DFT results

formula; symmetry; system; theory; result
Sr3Pt; P312; Y substituting for Sr, 1 in 18; DFT (PBEsol); density of states within about 0.4 eV of the Fermi level 0.653 states/eV per atom
La₅Si₂As₂; Cmce; -; r²SCAN+rVV10; states at the Fermi level 0.74 per eV per atom
HfCu₄Si₂; P4₂/mnm; -; r2SCAN meta-GGA; resistivity times mean free path along worst axis 16.7 ×10⁻¹⁶ Ω m²
SrMgCdCl₆; P3̄1c; -; r²SCAN+rVV10; energy of formation -2.17 eV per atom